First-principles data

| Formula | Space group | Theory | Result |
|---|---|---|---|
| YLuInSc3Pd6 | Imm2 | DFT (r2SCAN) | conventional cell volume (24 atoms) 448.8 Å³ |
| Cs4Sc3PaSe8 | R-3m | r2SCAN+rVV10 | unit-cell volume (hexagonal axes, Z = 3) 1428 Å³ |
| La5Zn2N2 | Ima2 | r2SCAN+rVV10 | unit cell volume (Z = 4) 967.0 Å³; volume per atom 26.86 Å³ |
| GeSi3C3Sn | Cm | DFT (PBEsol) | volume of the conventional unit cell (16 atoms) 221.3 Å³ |
| MnP-type IrSi | Pnma | DFT (r2SCAN) | conventional cell volume 113.0 Å³; number of formula units Z 4; volume per atom 14.12 Å³ |
| Nb2InC MAX phase | P6_3/mmc | DFT (r2SCAN) | volume of the unit cell 126.5 Å³; number of formula units Z 2; volume per atom 15.81 Å³ |
| Al4O5 | P-1 | DFT (r2SCAN) | conventional cell volume 506.0 Å³; number of atoms in the cell 54; volume per atom 9.370 Å³ |
| PdMoO4 | P2/c | DFT (r2SCAN) | unit cell volume 137.7 Å³; number of formula units Z 2 |